Computed values

compound, symmetry, method, volume [Å³ per atom]
KGa(SeO4)2, C2/m, r²SCAN, 14.6